Computed values

With AM05, we obtain for cubic NbCoSi (space group F4̄3m) a volume of the unit cell of 172.4 Å³ and a number of atoms in the cell of 12.
Calculations on K2CaZnF6 (space group Fm-3m) with DFT-r2SCAN yield a cell volume (40 atoms) of 602.8 Å³.